DFT results

r²SCAN gives ThPO3F3 (Pc) a cell volume V of 246.1 Å³ and a number of atoms in the cell of 16. LDA predicts that 4H-Ge (P63/mmc) has a unit cell volume of 174.4 Å³, a number of atoms in the cell of 8 and a volume per atom of 21.80 Å³. r²SCAN predicts that Ru3OsSe8 (R-3, rhombohedral) has a volume of the unit cell (hexagonal axes) of 639.6 Å³, a number of atoms in the cell of 36 and a volume per atom of 17.77 Å³. r2SCAN+rVV10 predicts that K2Si5S11 (P1, triclinic) has a unit-cell volume (18 atoms) of 412.2 Å³. PBEsol gives CrB-type NiB a unit cell volume (Z = 4) of 62.76 Å³. r²SCAN predicts that Ru3Cd2O8 (C2/m, monoclinic) has a volume of the conventional unit cell (26 atoms) of 319.0 Å³. PET-MAD-S 1.6 (machine-learned potential) gives NaCl a unit cell volume of 175.8 Å³ and a number of formula units Z of 4. MACE-MPA-0 (machine-learned potential) predicts that Ca3W2N6 (I4/mmm) has a conventional cell volume of 306.0 Å³ and a number of formula units Z of 2. PET-OMat-S+D3(BJ) (machine-learned potential) predicts that AlBr3 (C2/m, monoclinic) has a volume of the unit cell (16 atoms) of 433.0 Å³. r2SCAN+rVV10 predicts that kermesite (Sb2OS2) has a cell volume (Z = 4) of 445.2 Å³ and a volume per atom of 22.26 Å³. PBEsol predicts that Cs3Cl2Br (P-3m1, trigonal) has a cell volume of 256.7 Å³, a number of formula units Z of 1 and a volume per atom of 42.78 Å³. r2SCAN+rVV10 predicts that GaBSb2 (Aem2, orthorhombic) has a unit cell volume of 341.6 Å³ and a number of formula units Z of 4. r2SCAN+rVV10 gives IrTe6Br3 (R-3c) a unit cell volume (hexagonal axes) of 1858 Å³ and a number of atoms in the cell of 60. PBEsol gives SnPt2Ba2SbGe4 (Amm2, orthorhombic) a cell volume V of 459.4 Å³ and a number of atoms in the cell of 20. MS2 gives PbSnO3 (P4mm) a volume of the conventional unit cell of 68.05 Å³ and a number of atoms in the cell of 5. r2SCAN+U gives Mg3FeO4 (Pm-3m) a volume of the unit cell of 76.48 Å³ and a number of atoms in the cell of 8.